Formula	Space group	System	Method	Remark	Result
β-Ge3N4	P63/m	C substituting for N (site 2 of 2), 1 in 16	PBEsol	-	net magnetic moment of the simulation cell (spin only) 1 μB; largest on-site spin moment 0.241 μB
trigonal magnesium cadmium mercury telluride (MgCdHgTe₃)	P3m1, trigonal	Ga-on-Mg substitution, 1-in-4 replacement	optB88-vdW	doubtful: the moment doesn't fit the electron count, so bands are partly filled on this k-mesh	net magnetic moment of the simulation cell (spin only) 0.643 μB; largest on-site spin moment 0.137 μB
wurtzite AlN	P63mc	neutral Al vacancy, 48-atom cell	PBEsol	-	net magnetic moment of the simulation cell (spin only) 3 μB; largest on-site spin moment 0.432 μB
half-Heusler HfCoBi	F-43m	Ru substituting for Co, 1 in 8	r2SCAN	doubtful	net magnetic moment of the simulation cell (spin only) 0.408 μB; largest on-site spin moment 0.030 μB
WMoS2Se2	P3m1	Sb substituting for Se (next to 3 W), 1 in 8	HSEsol	doubtful	net magnetic moment of the simulation cell (spin only) 0.500 μB; largest on-site spin moment 0.080 μB
trigonal titanium tin selenide (TiSn₂Se₆)	P3̄m1, trigonal	In-on-Sn substitution, with 12.5% indium	r2SCAN+rVV10	doubtful: the moment doesn't fit the electron count, so bands are partly filled on this k-mesh	net magnetic moment of the simulation cell (spin only) 0.785 μB; largest on-site spin moment 0.093 μB
hexagonal magnesium titanium oxide (Mg₂Ti₃O₈)	P6₃mc, hexagonal	Ag-on-Mg substitution (4-fold site), 1-in-4 replacement	PBEsol	-	net magnetic moment of the simulation cell (spin only) 1 μB; largest on-site spin moment 0.354 μB
MgHgZn2Te4	P-4m2	V substituting for Zn, 1 in 8	PBE	doubtful: the k-mesh, or the interpolation on it, may be too coarse	net magnetic moment of the simulation cell (spin only) 2.924 μB